Calculated properties

Q: What does r2SCAN give for AgCu₂Pd₅La₂ (P4/mbm)?
A: The unscreened free-electron (Drude) plasma energy is 2.60 eV, the lowest unscreened intraband plasma energy over electric-field directions is 2.25 eV, the lowest plasmon energy ħω_pl is 8.46 eV, the α_s (opaque sample) is 45 %, the luminous transmittance of a 10 nm thick film is 21 % and the width of the hyperbolic frequency range is 0.00 eV.

Task: estimate the r2SCAN result for Mn₄CrTi₃ (P4/mmm).
Answer: unscreened free-electron (Drude) plasma energy 4.21 eV, lowest unscreened intraband plasma energy over electric-field directions 3.45 eV, lowest plasmon energy ħω_pl 15.75 eV, α_s (opaque sample) 43 %, luminous transmittance of a 10 nm thick film 30 % and width of the hyperbolic frequency range 0.00 eV

Task: estimate the r2SCAN result for Zn₃Ag₂Gd (P6/mmm).
Answer: unscreened free-electron (Drude) plasma energy 4.94 eV, lowest unscreened intraband plasma energy over electric-field directions 4.88 eV, lowest plasmon energy ħω_pl 11.65 eV, localised surface plasmon Q factor (−ε_1/ε_2) for 633 nm light 0.87, α_s (opaque sample) 33 % and luminous transmittance of a 10 nm thick film 41 %

Task: estimate the r2SCAN result for Al₂Pt₃Y (P6₃/mmc).
Answer: unscreened free-electron (Drude) plasma energy 4.99 eV, lowest unscreened intraband plasma energy over electric-field directions 4.36 eV, lowest plasmon energy ħω_pl 16.61 eV, localised surface plasmon Q factor (−ε_1/ε_2) for 633 nm light 0.30, α_s (opaque sample) 41 % and luminous transmittance of a 10 nm thick film 39 %

Q: What does r2SCAN give for GaCu₂IrSc₄ (R-3m)?
A: The unscreened free-electron (Drude) plasma energy is 3.96 eV, the lowest unscreened intraband plasma energy over electric-field directions is 3.77 eV, the lowest plasmon energy ħω_pl is 13.48 eV, the α_s (opaque sample) is 46 %, the luminous transmittance of a 10 nm thick film is 36 % and the width of the hyperbolic frequency range is 0.00 eV.

Task: estimate the r2SCAN result for ZnAu₃Ca₂Si₄ (P-4m2).
Answer: unscreened free-electron (Drude) plasma energy 4.58 eV, lowest unscreened intraband plasma energy over electric-field directions 3.46 eV, lowest plasmon energy ħω_pl 14.99 eV, α_s (opaque sample) 44 %, luminous transmittance of a 10 nm thick film 32 % and width of the hyperbolic frequency range 0.00 eV

Q: What does r2SCAN give for La3Ni2Sn7 (Cmmm)?
A: The unscreened free-electron (Drude) plasma energy is 2.83 eV, the lowest unscreened intraband plasma energy over electric-field directions is 1.85 eV, the lowest plasmon energy ħω_pl is 13.30 eV, the α_s (opaque sample) is 40 %, the luminous transmittance of a 10 nm thick film is 22 % and the width of the hyperbolic frequency range is 0.00 eV.

Task: estimate the r2SCAN result for ordered Mg₁.₅Zn₃.₅Cu (R-3m).
Answer: unscreened free-electron (Drude) plasma energy 5.41 eV, lowest unscreened intraband plasma energy over electric-field directions 5.12 eV, lowest plasmon energy ħω_pl 12.00 eV, localised surface plasmon Q factor (−ε_1/ε_2) for 633 nm light 0.97, α_s (opaque sample) 24 % and luminous transmittance of a 10 nm thick film 17 %

Q: What does r2SCAN give for Zn₃IrLa₂ (Cm)?
A: The unscreened free-electron (Drude) plasma energy is 3.29 eV, the lowest unscreened intraband plasma energy over electric-field directions is 2.67 eV, the lowest plasmon energy ħω_pl is 12.62 eV, the localised surface plasmon Q factor (−ε_1/ε_2) for 633 nm light is 0.30, the α_s (opaque sample) is 39 % and the luminous transmittance of a 10 nm thick film is 27 %.

Q: What does r2SCAN give for Zn₃RuHf₄ (P4/mmm)?
A: The unscreened free-electron (Drude) plasma energy is 2.27 eV, the lowest unscreened intraband plasma energy over electric-field directions is 2.18 eV, the lowest plasmon energy ħω_pl is 15.78 eV, the α_s (opaque sample) is 45 %, the luminous transmittance of a 10 nm thick film is 19 % and the width of the hyperbolic frequency range is 0.00 eV.

Q: What does r2SCAN give for PdCa₂Ge₃ (P6/mmm)?
A: The unscreened free-electron (Drude) plasma energy is 3.37 eV, the lowest unscreened intraband plasma energy over electric-field directions is 2.98 eV, the lowest plasmon energy ħω_pl is 1.34 eV, the width of the transparency window above the plasmon is 0.00 eV, the α_s (opaque sample) is 54 % and the luminous transmittance of a 10 nm thick film is 26 %.

Task: estimate the r2SCAN result for Zr3TiC2Sb2 (P3m1).
Answer: unscreened free-electron (Drude) plasma energy 4.61 eV, lowest unscreened intraband plasma energy over electric-field directions 3.51 eV, lowest plasmon energy ħω_pl 18.49 eV, localised surface plasmon Q factor (−ε_1/ε_2) for 633 nm light 0.15, α_s (opaque sample) 43 % and luminous transmittance of a 10 nm thick film 30 %